We ran rigid-ion Morse (force field) on Ni2GeO4 [#227] ((001)-plane biaxial strain: -2%) and found that its energy relative to the unstrained cell is 7.612 meV/atom and its mean in-plane stress, positive in tension is -6.247 GPa.
We ran MACE-MPA-0 (machine-learned potential) on RbZn4As3 [#123] ((001)-plane biaxial strain: -0.5%) and found that its energy relative to the unstrained cell is 0.237 meV/atom and its mean in-plane stress, positive in tension is -0.328 GPa.
When InAlP2 [R3m] (+1% biaxial strain in the (11-20) plane) is calculated with r2SCAN, the energy relative to the unstrained cell is 2.281 meV/atom and the mean in-plane stress, positive in tension is 1.571 GPa.
We ran MACE-MPA-0 (machine-learned potential) on Ni5Ag3In4 [P3m1] (+4.5% uniaxial strain along [11-20]) and found that its energy relative to the unstrained cell is 2.992 meV/atom and its uniaxial stress, positive in tension is 2.151 GPa.
We ran AM05 on Ga2Se2Te [#109] (under uniaxial strain of -1% in the [001] direction) and found that its energy relative to the unstrained cell is 0.402 meV/atom and its uniaxial stress, positive in tension is -0.355 GPa.
We ran N12 on IrIn6O12 [#148] ([0001] axis strained by +1%, remaining dimensions unchanged) and found that its energy relative to the unstrained cell is 0.724 meV/atom and its uniaxial stress, positive in tension is 2.488 GPa.
When orthorhombic SrZrO3 [#62] (+6.75% [010]/[100] shear strain) is calculated with r2SCAN+D3(BJ), the energy relative to the unstrained cell is 18.56 meV/atom and the shear stress is 6.368 GPa.
We ran r2SCAN+SOC on HfRhP [#62] (under biaxial strain of +3% in the (001) plane, other dimensions fixed) and found that its energy relative to the unstrained cell is 37.88 meV/atom and its mean in-plane stress, positive in tension is 12.54 GPa.
When CoPt2Cu3 [#47] ((001)-plane biaxial strain: +0.5%) is calculated with EAM (force field), the energy relative to the unstrained cell is 0.457 meV/atom and the mean in-plane stress, positive in tension is 1.195 GPa.
We ran PBEsol on YSc4N5 [#166] (under uniaxial strain of +2% in the [1-100] direction) and found that its energy relative to the unstrained cell is 5.058 meV/atom and its uniaxial stress, positive in tension is 6.965 GPa.
When ScAlCO [#186] (under uniaxial strain of -0.8% in the [1-100] direction) is calculated with PBEsol, the energy relative to the unstrained cell is 0.772 meV/atom and the uniaxial stress, positive in tension is -2.533 GPa.
When In4Te3 [#58] ((100)-plane biaxial strain: -1.5%) is calculated with r2SCAN, the energy relative to the unstrained cell is 3.233 meV/atom and the mean in-plane stress, positive in tension is -1.032 GPa.